First-principles data

compound & symmetry & functional & result \\
\hline
NaSrInF$_{6}$ & P312, trigonal & HSE06 & cell volume V 145.4 Å³; number of formula units Z 1 \\
HfW$_{4}$C$_{5}$ & P6$_{3}$/mmc, hexagonal & r²SCAN & cell volume V (20 atoms) 214.4 Å³ \\
Zn$_{2}$Rb$_{3}$KSe$_{4}$ & Cm & r²SCAN+D3(BJ) & cell volume V 616.2 Å³; number of formula units Z 2 \\
MnGeTe3 & C2/m & r²SCAN & cell volume V 605.6 Å³; number of formula units Z 4 \\
IrPSe & Pca2$_{1}$, orthorhombic & rev-vdW-DF2 & cell volume V 200.2 Å³; number of formula units Z 4 \\
Pd$_{4}$Te$_{7}$Se & P3m1, trigonal & r²SCAN & cell volume V (12 atoms) 293.4 Å³ \\
NiZnGe & I4/mmm & r²SCAN & cell volume V 175.9 Å³; number of formula units Z 4; volume per atom 14.66 Å³ \\
MnRhTe & F-43m & PBEsol & cell volume V 222.5 Å³; number of atoms in the cell 12 \\
InAlPSb & P3m1 & r²SCAN & cell volume V 219.3 Å³; number of formula units Z 2 \\
Pr3Ni6Ga2 & Im-3m & r²SCAN & cell volume V (Z = 4) 741.0 Å³; volume per atom 16.84 Å³ \\
LiSrP & Pnma, orthorhombic & r²SCAN & cell volume V (Z = 4) 261.2 Å³; volume per atom 21.77 Å³ \\
Zr$_{8}$Co$_{2}$C & C2/m, monoclinic & r²SCAN & cell volume V 421.3 Å³; number of formula units Z 2 \\